Task: estimate the HSE06 result for a random alloy of Mo0.875W0.125O3 [P21/c].
Answer: theoretical energy gap including spin-orbit interaction 2.78 eV, theoretical bowing constant of the band gap 0.32 eV and Eg bowing b including spin-orbit effects 0.47 eV

Q: What does r²SCAN with HSE06 band edges give for a Ca vacancy (VCa) in antiperovskite Ca3OSn [Pm-3m]?
A: The (0/-) thermodynamic transition level above the valence band edge is 0.00 eV, the (0/-) thermodynamic transition level below the conduction band edge is 0.37 eV, the (-/2-) thermodynamic transition level above the valence band edge is 0.01 eV and the (-/2-) thermodynamic transition level below the conduction band edge is 0.35 eV.